Computed values

MS-PBEl run on Zr3PtCu2Al3 (P31m), neutral Cu vacancy, 27-atom cell, from the pure elements (remark: doubtful: it includes the strain energy of another functional's geometry) finished: defect formation enthalpy ΔH_f = 2.19 eV
DFT-PBEsol run on ScRhNi2B (P4/mmm), neutral B vacancy, 30-atom cell, from the pure elements finished: defect formation enthalpy ΔH_f = -0.69 eV
DFT-HSE06 run on Sc₈CN₃S₃ (R3̄m, #166), neutral N self-interstitial, 30-site supercell, all Δμ = 0 relative to the elemental phases (remark: doubtful: it includes the strain energy of another functional's geometry) finished: defect formation enthalpy ΔH_f = -2.88 eV
DFT-r2SCAN run on BaCu₂Sb₂ (I4/mmm, #139), neutral missing Ba atom, 4e (0, 0, 0.33), Ba-rich environment finished: defect formation enthalpy ΔH_f = 3.80 eV
r2SCAN+rVV10 run on Cs₂Pd₂CoS₄ (Fmmm, #69), neutral missing Co atom, 36-site supercell, all Δμ = 0 relative to the elemental phases (remark: doubtful: it includes the strain energy of another functional's geometry) finished: defect formation enthalpy ΔH_f = 1.84 eV
DFT-r2SCAN run on WMo2Ge3Si3 (Cm), neutral Mo vacancy (next to 6 Ge and 4 Si), 27-atom cell, from the pure elements finished: defect formation enthalpy ΔH_f = 2.97 eV
DFT-r2SCAN run on CaMn₂NAs (Cmcm, #63), neutral Ca self-interstitial, 30-site supercell, all Δμ = 0 relative to the elemental phases finished: defect formation enthalpy ΔH_f = 4.82 eV
mBEEF run on V₂MoRu₃ (P4/mmm, #123), neutral vanadium on the Ru site (14-fold site), 24-site supercell, all Δμ = 0 relative to the elemental phases (remark: doubtful: it includes the strain energy of another functional's geometry) finished: defect formation enthalpy ΔH_f = -0.61 eV
DFT-r2SCAN run on Sr5Si2N6 (C2/c), neutral N vacancy, N-rich finished: defect formation enthalpy ΔH_f = 3.59 eV
DFT-HSE06 run on ZrTiPt2Si2 (R3m), neutral Si vacancy (10-fold site), 24-atom cell, from the pure elements (remark: doubtful: it includes the strain energy of another functional's geometry) finished: defect formation enthalpy ΔH_f = 4.22 eV
DFT-PBEsol run on YSc₃In₂N₆ (C2, #5), neutral missing Sc atom (site 3 of 3), 36-site supercell, all Δμ = 0 relative to the elemental phases (remark: doubtful) finished: defect formation enthalpy ΔH_f = 9.33 eV
r2SCAN+SOC run on Ta5C2N3 (Cm), neutral Ta vacancy (site 1 of 5), 30-atom cell, from the pure elements (remark: doubtful: it includes the strain energy of another functional's geometry) finished: defect formation enthalpy ΔH_f = 3.85 eV
DFT-r2SCAN run on MgZnPdF₆ (P3̄1c, #163), neutral missing F atom, F-rich regime finished: defect formation enthalpy ΔH_f = 4.35 eV
DFT-r2SCAN run on YScO3 (Pnma), neutral O vacancy, site 8d at 0.19 0.57 0.69, O-rich finished: defect formation enthalpy ΔH_f = 7.01 eV
DFT-r2SCAN run on Mg2Si (Fm-3m), neutral Si vacancy, 48-atom cell, Si-rich finished: defect formation enthalpy ΔH_f = 2.91 eV
r2SCAN+U run on MgFeF₄ (C2/c, #15), neutral missing Mg atom, Mg-rich regime finished: defect formation enthalpy ΔH_f = 7.10 eV